Simulation summary

Crystal	Symmetry	System	Functional	Remark	Result
AgYCa2Se4	P2/m, monoclinic	-	r2SCAN+D3(BJ)-ATM	-	electron effective mass 0.45 m_e
K2RuOF4	Pbam	-	r2SCAN meta-GGA	-	quadrupole coupling size (Ru) 20.6 MHz; highest NQR line (Ru) 6.06 MHz; field gradient Vzz (O) 3.53 ×10²¹ V/m²; field gradient's asymmetry (O) 0.19; quadrupole coupling size (O) 2.19 MHz; highest NQR line (O) 0.652 MHz
C8H4N2O2	P21/c, monoclinic	-	rVV10	-	calculated band gap 2.98 eV
Ti2Rh2In	P4/mbm	-	r2SCAN meta-GGA	-	field gradient Vzz (In) 9.46 ×10²¹ V/m²; field gradient's asymmetry (In) 0.00; quadrupole coupling size (In) 177 MHz; highest NQR line (In) 29.4 MHz
Ti2ReOs	Fm-3m	-	r2SCAN meta-GGA	-	formation energy -0.62 eV/atom
Ir2PdPtFe6	P4mm, tetragonal	-	MACE-MPA-0 (machine-learned potential)	not the ground state; without LO-TO splitting	highest zone-center phonon 248 cm-1
PtNb2Ti	P42/mmc, tetragonal	-	r2SCAN meta-GGA	-	resistivity times mean free path along worst axis 20.2 ×10⁻¹⁶ Ω m²
Cr2Tl3SbSe6	C2/m, monoclinic	-	r2SCAN+rVV10	-	volume 24.7 Å³/atom
CdGeAsP	I212121, orthorhombic	-	r2SCAN shifted to the HSE06 gap	-	refractive index at long wavelengths 3.37; electronic permittivity 11.4; refractive index at 589 nm 4.24; birefringence at long wavelengths 0.044; birefringence at 589 nm 0.200; onset of direct absorption at 1 per μm 1.25 eV
B-Ta2O5	-	B incorporated on the O sublattice (BO), 8f site at (0.11, 0.45, 0.97)	DD-RSH-CAM	further charges may be stable	transition level above valence band (+3/+2) 4.73 eV; transition level below conduction band (+3/+2) 0.97 eV; transition level above valence band (+2/-2) 4.86 eV; transition level below conduction band (+2/-2) 0.85 eV
beta-WB	Cmcm	-0.5% uniaxial strain along [001]	r2SCAN meta-GGA	-	lowest optical phonon at the zone centre (negative if imaginary) 153.8 cm⁻¹
C12H12I3N2Sb	P-1, triclinic	-	r2SCAN+rVV10	-	energy above hull 182 meV/atom; cohesive energy 4.65 eV/atom; density 2.68 g/cm³; formation energy with spin-orbit coupling -0.074 eV/atom
GaPtPdSc	F-43m, cubic	-	r2SCAN meta-GGA	-	mean Bader basin volume (Sc) 9.6 Å³; mean Bader basin volume (Pd) 18.4 Å³; mean Bader basin volume (Pt) 22.4 Å³; mean Bader basin volume (Ga) 13.4 Å³
ScYLi2Te4	P2/m, monoclinic	-	r2SCAN+rVV10	-	energy above hull 16 meV/atom; cohesive energy 4.17 eV/atom; density 5.04 g/cm³; formation energy with spin-orbit coupling -1.439 eV/atom
MgBa2B6O12	R-3, rhombohedral	hole-type charge carriers	HSE06 with spin–orbit coupling	-	Seebeck coefficient at 300 K (doping 1e+18 per cm³) 729 μV/K; Seebeck coefficient at 300 K (doping 1e+19 per cm³) 530 μV/K; Seebeck coefficient at 300 K (doping 1e+20 per cm³) 331 μV/K; Seebeck coefficient at 300 K (doping 1e+21 per cm³) 129 μV/K
Ag2KCs3Sb2	Pm, monoclinic	-	HSE06 hybrid DFT	-	calculated least direct gap 1.64 eV; calculated band gap with spin-orbit coupling 1.62 eV; calculated least direct gap with spin-orbit coupling 1.62 eV
FeCsO2	Ima2, orthorhombic	-	r2SCAN+U	-	calculated band gap 3.72 eV
AlZnBa2	R3m, rhombohedral	Ge incorporated on the Al sublattice (GeAl), 1 in every 7 substituted	DFT (PBEsol)	-	density of states within about 0.4 eV of the Fermi level 1.072 states/eV per atom
KRbSe2	P-62m, hexagonal	-	r2SCAN+rVV10	-	nearest neighbours (Se–Se) 2.39 Å; nearest neighbours (Rb–Se) 3.36 Å; nearest neighbours (K–Se) 3.40 Å
GeNb2Te4	P21/c, monoclinic	N incorporated on the Te sublattice (NTe), Wyckoff position 4e at (0.37, 0.74, 0.12)	r2SCAN+rVV10 with HSE06 band edges	-	unpaired electrons (charge 0) 1; unpaired electrons (charge -1) 0.00
Bi2Sr2O2Te3	C2/m, monoclinic	-	HSE06 hybrid DFT	-	calculated least direct gap 1.63 eV; calculated band gap with spin-orbit coupling 0.84 eV; calculated least direct gap with spin-orbit coupling 0.84 eV
tetragonal HgCdTe2(112) [zincblende (110)]/chalcopyrite ZnSnSb2(110) heterojunction, lattice match 4	-	-	r2SCAN+rVV10 with dielectric-dependent hybrid r2SCAN band edges	not checked against measurements	valence offset (film less substrate) -0.49 eV; conduction offset (film less substrate) -0.32 eV
CaFe3O(PO4)3	P21/m	-	r2SCAN+U	-	calculated least direct gap 2.40 eV
K6ZnO4	P63mc	-	r2SCAN with spin–orbit coupling	-	valence spin splitting 5 meV; conduction spin splitting 0.00 meV